Calculated properties

AgPN2 [I-42d, #122] by r2SCAN -> a-axis lattice constant 4.868 Å, lattice parameter c 7.447 Å, calculated density 6.279 g/cm³, mean nearest-neighbour (NN) spacing 1.831 Å, smallest first-neighbour distance of nitrogen 1.642 Å, distance from nitrogen to the furthest atom in its first coordination sphere 1.642 Å